C₁₄H₇F₄NO [P1̄] by r2SCAN+rVV10 shifted to the HSE06 gap -> static index of refraction (electronic only) 1.95, optical dielectric constant 3.79, refractive index at a wavelength of 589 nm 2.10, long-wavelength refractive-index anisotropy 0.835, Δn at 589 nm 1.068, constringence 5.3